[r²SCAN] YPt2Al5 (space group Immm): states at the Fermi level per eV per atom of its element (Y 4d) = 0.42, states at the Fermi level per eV per atom of its element (Pt 5d) = 0.15, states at the Fermi level per eV per atom of its element (Al 3p) = 0.20
[r²SCAN] CuIr2O5 (space group P2_1): largest atomic moment = 0.51 μB, magnetisation = 0.14 T, size of the spin polarisation at Fermi level = 17 %, lead of parallel spins over the best other order = 18 meV per magnetic atom
[PET-MAD-S 1.6 (machine-learned potential)] Y2NbVO8 (space group I-4): shear modulus (Hill average) = 45.97 GPa, Young's modulus (Hill average) = 124.5 GPa, highest zone-centre vibration of the computed cell = 793.0 cm⁻¹, Poisson's ratio (Hill average) = 0.354, longitudinal speed of sound in a polycrystal = 6.316 km/s, transverse speed of sound in a polycrystal = 3.000 km/s
[r²SCAN] La2SnO5 (space group Pnma), (110) surface: surface energy = 0.90 J/m²
[GGA-PBEsol] Y2InGaN4 (space group Amm2) (remark: doubtful): static dielectric constant = 13.5
[HSEsol] Y2NiPdAs2 (space group Pmc21): density of states within about 0.4 eV of the Fermi level = 0.256 states/eV per atom
[r²SCAN] dysprosium oxyfluoride (DyOF) (space group R-3m): bulk modulus = 154 GPa
[r²SCAN] Ru2ZnSi (space group Fm-3m): states at the Fermi level per eV per atom of its element (Ru 4d) = 1.43, states at the Fermi level per eV per atom of its element (Zn 3d) = 0.062, states at the Fermi level per eV per atom of its element (Si 3p) = 0.14
[MACE-MPA-0 (machine-learned potential)] U2Fe3Sn (space group P6_3/mmc): lowest optical phonon at the zone centre (negative if imaginary) = 18.22 cm⁻¹
[HSE] AgZnInSe3 (space group Cm): computed least direct gap = 0.92 eV, computed band gap with spin-orbit coupling = 0.90 eV, density = 5.49 g/cm³, energy above competing phases = 19 meV/atom
[r2SCAN+rVV10] C13H10O3 (space group P-1): volume = 9.1 Å³ per atom
[HSE] MgCd7O8 (space group P3m1), Pr_Cd center, 3d position, fractional coordinates 0.5, 0.5, 0.99 (remark: 4f levels left out): transition level above valence band (+1/0) = 1.44 eV, transition level below conduction band (+1/0) = 0.02 eV